| Formula | Symmetry | Case | Method | Remark | Result |
|---|---|---|---|---|---|
| C6H6S6 | P21/c | at 4.5 GPa | LDA | - | computed smallest direct gap 2.074 eV |
| BeNi3O4 | R3m | - | HSE06 | - | formation energy from the elements -1.69 eV per atom |
| ThSb | Pm-3m | - | r2SCAN+rVV10 | - | formation energy from the elements -0.95 eV per atom |
| V3FePt12 | P4/mmm | - | r2SCAN | - | computed band gap 0.00 eV |
| LiCm2RuO6 | P2_1/c | - | r2SCAN | - | occupation n_2p per O atom 4.8; mean energy of the filled oxygen 2p states measured from the valence band edge -2.92 eV |
| Yb | Fm-3m | - | r2SCAN | - | DOS(EF) (with SOC) 1.82 per eV per atom |
| Y2P | P4/nmm | - | PET-MAD-S 1.6 (machine-learned potential) | - | elastic tensor component C44 53.43 GPa; Hill-averaged Poisson ratio 0.218; longitudinal wave speed cL in a polycrystal 5.258 km s⁻¹; aggregate shear-wave velocity VS 3.156 km s⁻¹; θD from the mean sound velocity 361.7 K |
| Sr2MgPd2 | C2/m | - | r2SCAN | - | average volume of strontium atoms by Bader partitioning 21.8 Å³; average volume of magnesium atoms by Bader partitioning 9.3 Å³; average volume of palladium atoms by Bader partitioning 39.2 Å³ |
| CdI2-type vanadium diiodide | - | +3% [1-100] uniaxial strain, lateral dimensions fixed | MACE-MPA-0+D3(BJ) (machine-learned potential) | - | lowest Γ-point phonon frequency excluding acoustic modes (imaginary reported as negative) 93.97 cm-1 |
| Ag7SiF12 | R-3 | - | r2SCAN | has imaginary modes; without LO-TO splitting | maximum zone-center phonon frequency (no LO-TO splitting) 708 cm-1 |
| Ti4PdN2 | Cmcm | - | r2SCAN | - | volume per atom 12.4 Å^3/atom |
| tetragonal AlInP2(100) [zincblende (110)] on a rhombohedral RbLaS2(10-14) substrate | - | - | r2SCAN+rVV10 | - | work of separation (WoS) 0.48 J/m2; shortest interatomic distance across the interface 2.31 Å; interfacial dipole 1.44 eV |
| Pm-3m Ni3Ge(110) on P63/mmc PtSn(10-10) | - | - | r2SCAN+rVV10 | - | work of separation (WoS) 2.84 J/m2; shortest interatomic distance across the interface 2.39 Å; Φ(Ni3Ge) − Φ(PtSn) 0.0768 eV |
| InAs0.378Sb0.622 | F-43m | randomly substituted solid solution | r2SCAN+rVV10 | - | average In–As nearest-neighbor distance 2.66 Å; average In–Sb nearest-neighbor distance 2.81 Å |
| Sr2LaInTe4 | P2/m | - | r2SCAN+rVV10 shifted to the HSE06 gap | - | refractive index along a* (λ = 589 nm) 3.09; refractive index along the b axis at 589 nm 3.19; nc(589 nm) 3.71 |
| Fe2CoPdN | P4/mmm | - | r2SCAN + spin-orbit coupling | - | spin magnetization μ₀M 1.61 T |
| Ba3SrSb3 | P2_13 | - | r2SCAN+rVV10 | - | average volume of barium atoms by Bader partitioning 30.0 Å³; average volume of strontium atoms by Bader partitioning 22.6 Å³; average volume of antimony atoms by Bader partitioning 54.2 Å³ |
| trigonal SiTe2(0001) on a rhombohedral AlF3(10-11) substrate | - | - | r2SCAN+rVV10 | - | shortest interatomic distance across the interface 3.20 Å; interfacial dipole -0.23 eV |
| BaMg2MnH8 | P42/mmc | - | r2SCAN | - | E above hull 8 meV per atom; cohesion energy 2.65 eV per atom; density ρ 3.23 g cm⁻³ |
| Hf4MnIr3 | I4/mmm | - | r2SCAN | - | interband ε2 averaged over 800–2500 nm 34 |
| YLuCo2C2 | Fmmm | - | rev-vdW-DF2 | - | computed band gap 0.00 eV |
| (100) H-type lanthanum disilicate surface | - | - | r2SCAN | perhaps lowered by a distortion | surface energy per unit area 0.84 J/m2 |
| Rb3NdAc2S6 | C2/m | - | HSE06 | 4f levels left out | computed minimum vertical gap between the valence and conduction bands 3.68 eV |
| V3Co | Pm-3n | - | r2SCAN | metallic, and in good metals electrons carry most of the heat | carrier thermal conductivity at 300 K according to the Wiedemann–Franz law 31 W/mK; Pugh ratio (K/G) 1.90; longitudinal speed of sound 7.37 km s⁻¹; shear wave velocity 4.10 km s⁻¹; Debye velocity 4.56 km s⁻¹; Debye characteristic temperature 589 K; κ_min 1.6 W/mK |